Calculated properties

## HgF2 in Fm-3m
DFT (PBEsol) results
conventional cell volume: 169.9 Å³
number of atoms in the cell: 12

## Mg6Cu2Zn in Immm, #71
r2SCAN meta-GGA results
conventional cell volume (Z = 4): 668.5 Å³
volume per atom: 18.57 Å³

## NiPdCu in I4mm, #107
r2SCAN meta-GGA results
conventional cell volume: 74.64 Å³
number of formula units Z: 2

## thortveitite-type Mn2V2O7
MACE-MPA-0 (machine-learned potential) results
conventional cell volume: 297.2 Å³
number of atoms in the cell: 22

## CsMnBr3 in P63/mmc, #194
revTPSS results
conventional cell volume (Z = 2): 334.6 Å³

## hexagonal Nd(OH)3
r2SCAN meta-GGA results
conventional cell volume: 134.0 Å³
number of formula units Z: 2

## TaNbZn2 in P4/mmm, #123
r2SCAN meta-GGA results
conventional cell volume: 63.20 Å³
number of formula units Z: 1
volume per atom: 15.80 Å³

## Y2Sc4As3Te3 in P-1
DFT (PBEsol) results
conventional cell volume (Z = 1): 280.9 Å³

## Hf2Sn2PtTe10 in P3m1, #156
rev-vdW-DF2 results
conventional cell volume: 453.1 Å³
number of atoms in the cell: 15

## BiIn4Te3 in Pm-3m, #221
r2SCAN+rVV10 results
conventional cell volume (8 atoms): 237.5 Å³

## CdZrO3 in R-3, #148
r2SCAN meta-GGA results
conventional cell volume (hexagonal axes): 398.5 Å³
number of atoms in the cell: 30
volume per atom: 13.28 Å³

## SmAgTiO4 in P-421m, #113
r2SCAN meta-GGA results
conventional cell volume: 359.8 Å³
number of formula units Z: 4

## rock-salt YN
PET-OMat-S (machine-learned potential) results
conventional cell volume: 117.9 Å³
number of atoms in the cell: 8

## MgGe3Br8 in R-3m
r2SCAN+rVV10 results
conventional cell volume (hexagonal axes, Z = 3): 1033 Å³

## HfNb2VO8 in Pmmm, #47
PET-OMat-S (machine-learned potential) results
conventional cell volume (Z = 1): 145.6 Å³
volume per atom: 12.13 Å³

## ordered Ni3Sn0.5Si0.5 in P4/mmm, #123
r2SCAN meta-GGA results
conventional cell volume (8 atoms): 91.84 Å³
volume per atom: 11.48 Å³

## CaYIn in P3m1, #156
r2SCAN meta-GGA results
conventional cell volume (Z = 2): 177.1 Å³

## La4RhIn in C2/c, #15
DFT (PBEsol) results
conventional cell volume: 697.3 Å³
number of atoms in the cell: 24

## Cd5Te3Se2 in R3m, #160
r2SCAN+D3 results
conventional cell volume (hexagonal axes): 960.6 Å³
number of formula units Z: 3

## Co4NiSi10 in I4/m, #87
MACE-MPA-0 (machine-learned potential) results
conventional cell volume (30 atoms): 390.9 Å³

## LiMgP in Pnma, #62
r2SCANh results
conventional cell volume: 216.0 Å³
number of formula units Z: 4

## alpha-NaS in P-62m, #189
PET-MAD-S 1.6 (machine-learned potential) results
conventional cell volume: 267.0 Å³
number of atoms in the cell: 12

## Sr2Ir2Ge in Immm
r2SCAN meta-GGA results
conventional cell volume (10 atoms): 225.9 Å³
volume per atom: 22.59 Å³

## Zn2SSe in P63mc
SevenNet-l3i5 (machine-learned potential) results
conventional cell volume: 175.6 Å³
number of formula units Z: 2